Simulation summary

According to DFT-r2SCAN, CrRh2O6 (space group P-31m) has a Curie point of 546 K, a molecular-field ordering temperature of 637 K and a paramagnetic Curie temperature θp of 637 K.

According to r2SCAN+U+rVV10, TlCrBr₄ (space group No. 15) has a Curie point of 17 K, a molecular-field ordering temperature of 52 K, a paramagnetic Curie temperature θp of 52 K, a bandwidth of spin-wave excitations of 18 meV, a spin-wave stiffness constant D of 13 meV Å² and an Aex of 0.09 pJ/m.

According to DFT-r2SCAN, La₃Y₂Sn₃ (space group No. 193) has a Curie point of 242 K, a molecular-field ordering temperature of 333 K, a paramagnetic Curie temperature θp of 320 K and a bandwidth of spin-wave excitations of 684 meV.

At the DFT-r2SCAN level, ScHfCoCu (space group No. 216) shows a Curie point of 303 K, a molecular-field ordering temperature of 363 K, a paramagnetic Curie temperature θp of 363 K and a bandwidth of spin-wave excitations of 171 meV.

At the DFT-r2SCAN level, ZrTiCo₄ (space group No. 216) shows a Curie point of 700 K, a molecular-field ordering temperature of 1040 K, a paramagnetic Curie temperature θp of 1040 K and a bandwidth of spin-wave excitations of 755 meV.

At the DFT-r2SCAN level, CrAsSe (space group No. 198) shows a Curie point of 463 K, a molecular-field ordering temperature of 591 K, a paramagnetic Curie temperature θp of 591 K, a bandwidth of spin-wave excitations of 143 meV, a spin-wave stiffness constant D of 325 meV Å² and an Aex of 6.8 pJ/m.

According to DFT-r2SCAN, CaNi₄Zn (space group No. 187) has a Curie point of 132 K, a molecular-field ordering temperature of 172 K, a paramagnetic Curie temperature θp of 172 K and a bandwidth of spin-wave excitations of 496 meV.

According to r2SCAN+U, Rb2MnVF6 (space group Fm-3m) has a Curie point of 3.9 K, a molecular-field ordering temperature of 6.3 K, a paramagnetic Curie temperature θp of -8.1 K, a bandwidth of spin-wave excitations of 0.98 meV, a spin-wave stiffness constant D of 5.2 meV Å² and an Aex of 0.03 pJ/m.

According to DFT-r2SCAN, TlV2Cl6 (space group C2/m) has a Curie point of 94 K, a molecular-field ordering temperature of 163 K and a paramagnetic Curie temperature θp of 163 K.

According to DFT-r2SCAN, Co(IO₃)₂ (space group No. 4) has a Curie point of 5.1 K, a molecular-field ordering temperature of 7.2 K, a paramagnetic Curie temperature θp of 7.2 K, a bandwidth of spin-wave excitations of 2.9 meV, a spin-wave stiffness constant D of 5.4 meV Å² and an Aex of 0.05 pJ/m.